According to r2SCAN+rVV10, Ti2CrTe4 (space group #12) has a unit cell volume of 347.5 Å³ and a number of atoms in the cell of 14.
According to PET-MAD-S 1.6 (machine-learned potential), NiAs-type MoN (space group P63/mmc) has a unit cell volume of 39.98 Å³ and a number of formula units Z of 2.
According to r2SCAN meta-GGA, RaS2 (space group #15) has a unit cell volume (12 atoms) of 386.0 Å³ and a volume per atom of 32.16 Å³.
At the MACE-MPA-0 (machine-learned potential) level, NaCl-type lanthanum arsenide shows a unit cell volume of 238.7 Å³, a number of atoms in the cell of 8 and a volume per atom of 29.84 Å³.